Formula & Space group & Functional & High-frequency relative permittivity used in polaron modelling \\
\hline
MgTeSe & #198 & perturbation theory for the dielectric response (r²SCAN) & 7.88 \\
NbPdBiO$_{5}$ & #6 & perturbation theory for the dielectric response (r²SCAN) & 6.87 \\